Calculated properties

| formula | method | magnetic moment [μB per formula unit] |
|---|---|---|
| ZnTe | HSE06 hybrid DFT | 0.00 |